Simulation summary

TiSi(001)/cubic ZnS(110) by r²SCAN+rVV10 with HSE06 band edges (remark: this method failed a lab check: a barrier's change between two metals on one substrate) → n-type SBH 1.33 eV, p-type SBH 2.08 eV
LaMg2(100)/MgO(100) by r²SCAN+rVV10 with HSE06 band edges (remark: this method failed a lab check: a barrier's change between two metals on one substrate) → n-type SBH 2.31 eV, p-type SBH 4.39 eV
Pt(111) on YTaO4(−111) (M′-fergusonite structure) by r²SCAN+rVV10 with HSE06 band edges → n-type SBH 2.62 eV
P63/mmc AuSn(10-10) on Pnma SrSnO3(010) by r²SCAN+rVV10 with HSE06 band edges (remark: this method failed a lab check: a barrier's change between two metals on one substrate) → n-type SBH 0.612 eV, p-type SBH 2.96 eV
Ni(001) on Hf-terminated SrHfO3(101) (orthorhombic perovskite type) by r²SCAN+rVV10 with HSE06 band edges → n-type SBH 2.29 eV
interface between Zr3Cu4Si2 and Ge(001) by r²SCAN with HSE06 band edges (remark: this method failed its lab check) → n-type SBH 0.62 eV, p-type SBH 0.03 eV
amorphous Ta0.7Al0.3O2.2 deposited on 4H-SiC by r²SCAN with hybrid band edges (remark: a learned potential made the glass; this method failed a lab check: barrier for electrons) → conduction band offset E_c(Ta0.7Al0.3O2.2) − E_c(4H-SiC) 0.314 eV
interface between Eu and SiGe(001) by r²SCAN with HSE06 band edges → n-type SBH 0.33 eV, p-type SBH 0.70 eV
I4/mcm Ta2Ni(101) on Fm-3m HfO2(110) by r²SCAN+rVV10 with HSE06 band edges (remark: this method failed a lab check: a barrier's change between two metals on one substrate) → n-type SBH 1.45 eV, p-type SBH 3.98 eV
LaB6 on β-Ga2O3(100) by r²SCAN with HSE06 band edges (remark: this method failed its lab check) → n-type SBH 0.17 eV, p-type SBH 4.02 eV
TiSi2(010) (Cmcm)/InF3(01-12), coincidence cell 4 by r²SCAN+rVV10 with HSE06 band edges (remark: this method failed a lab check: a barrier's change between two metals on one substrate) → n-type SBH 0.234 eV, p-type SBH 6.20 eV
interface between Sc5Sn3 and Ge(111) by r²SCAN with HSE06 band edges (remark: this method failed its lab check) → n-type SBH 0.33 eV, p-type SBH 0.32 eV
Ag(111) on K-terminated KMgF3(001) (cubic perovskite type) by r²SCAN+rVV10 with HSE06 band edges → n-type SBH 5.33 eV
YZn(110)/La2Zr2O7(110) by r²SCAN+rVV10 with HSE06 band edges (remark: this method failed a lab check: a barrier's change between two metals on one substrate) → n-type SBH 1.24 eV, p-type SBH 4.30 eV
interface between V5Si3 and Si(110), with interfacial Mg by r²SCAN with HSE06 band edges (remark: this method failed its lab check) → n-type SBH 0.35 eV, p-type SBH 0.77 eV
interface between RuSb and Ge(111) by r²SCAN with HSE06 band edges (remark: this method failed its lab check) → n-type SBH 0.71 eV, p-type SBH -0.06 eV